Computed values

formula, space group, theory, result
Ag2ScInS4, P2221, r2SCAN meta-GGA, cell volume 389.9 Å³; number of formula units Z 2
NiTa3Nb2Ru6, P4mm, r2SCAN meta-GGA, cell volume 182.8 Å³; number of atoms in the cell 12
KNaVF6, F-43m, PET-OMat-S (machine-learned potential), cell volume 589.1 Å³; number of atoms in the cell 36
LiAlAs2O7, C2, r²SCAN+rVV10, cell volume (22 atoms) 235.2 Å³
K2AlF6, P-3m1, GGA-PBEsol, cell volume (9 atoms) 125.1 Å³
Sr16Ti12O39, P1, r²SCAN+U, cell volume 865.6 Å³; number of atoms in the cell 67; volume per atom 12.92 Å³
B20 CoSi, P213, HISS, cell volume 81.09 Å³; number of atoms in the cell 8; volume per atom 10.14 Å³
parawollastonite-type CdSiO3, -, HSE06 hybrid DFT, cell volume (Z = 12) 769.2 Å³; volume per atom 12.82 Å³
low quartz (SiO2), -, r2SCAN meta-GGA, cell volume (9 atoms) 113.6 Å³
Ra5Nb2O10, Cmc21, r²SCANh, cell volume 1232 Å³; number of formula units Z 4; volume per atom 18.12 Å³
Ga8N2AsP3Sb2, C2, r2SCAN meta-GGA, cell volume (Z = 2) 625.3 Å³
KMoO2, R-3m, r²SCANh, "cell volume (hexagonal axes, 12 atoms) 160.2 Å³; volume per atom 13.35 Å³"
InTa9O24, C2/c, r2SCAN meta-GGA, cell volume 1704 Å³; number of formula units Z 4
Hf4ZrAl3C7, P3m1, r2SCAN meta-GGA, cell volume (15 atoms) 182.2 Å³
B2AsP, Cm, PET-OMAD-S (machine-learned potential), cell volume (16 atoms) 201.3 Å³
LiBa2AgP2, P-6m2, PET-OMAD-S+D3(BJ) (machine-learned potential), cell volume (Z = 1) 142.2 Å³
HfVRe, Imma, PET-MAD-S 1.6 (machine-learned potential), cell volume 198.3 Å³; number of atoms in the cell 12
In5NAs4, I-4m2, r2SCAN meta-GGA, cell volume 507.6 Å³; number of atoms in the cell 20
RaCrN2, Cmce, r2SCAN meta-GGA, cell volume 549.4 Å³; number of atoms in the cell 32
RuAsSe, P21/c, r²SCAN+rVV10, cell volume (Z = 4) 211.7 Å³; volume per atom 17.64 Å³
MgHg2STe2, P1, PET-OMat-S+D3(BJ) (machine-learned potential), cell volume (6 atoms) 185.1 Å³
SrZrSb2, R-3m, GGA-PBEsol, cell volume (hexagonal axes) 347.9 Å³; number of formula units Z 3; volume per atom 28.99 Å³
Pd3AuSb6Te2, R-3, r2SCAN meta-GGA, "cell volume (hexagonal axes, Z = 3) 864.7 Å³"
Ba2LaMoO6, C2/m, r²SCAN+U, cell volume (Z = 2) 319.8 Å³